According to SevenNet-l3i5 (machine-learned potential), RhPdAs [P4/nmm, #129] has a C11 of 164.0 GPa, a C12 of 107.3 GPa, a C13 of 136.5 GPa, a C33 of 256.8 GPa and a C44 of -54.34 GPa.